Simulation summary

| Formula | Space group | System | Method | Remark | Highest LDA on-site magnetic moment [μB] |
|---|---|---|---|---|---|
| dysprosium nickel boride Dy2Ni3B6 | Cmmm, #65 | compare: mixture | DFT (LDA) | 4f moments left out | 0.00 |